Crystal	Space group	System	Theory	Result
triclinic Cu₂C₃N₃H₅I₂	P-1	-	r2SCAN+rVV10 shifted to the HSE06 gap	refractive index at 589 nm in a direction 27° from the b axis 1.97; n at 589 nm along the indicatrix axis 49° from the crystallographic c axis 1.99; index of refraction at 12° to the a-axis for a wavelength of 589 nm 2.09
Ta4Ni2Pt3	Imm2	neutral Ni vacancy	r2SCAN	vacancy-induced Δμ_tot 0.00 μ_B
trigonal ZrTiCSb	P-3m1	-	r2SCAN	incompressibility 141 GPa
hexagonal Ba₃FeN₃	P6₃/m	-	r2SCAN shifted to the HSE06 gap	calculated offset of the absorption onset above the band gap 0.18 eV; threshold energy for direct absorption of 10 per micrometer 0.85 eV; α_direct at λ = 589 nm 13 per μm; ideal solar conversion efficiency of a 0.5 micron thick PV cell without phonon-assisted absorption 4.2 %